- CuNiLa (No. 51): r2SCAN resistivity times mean free path along worst axis 22.0 ×10⁻¹⁶ Ω m²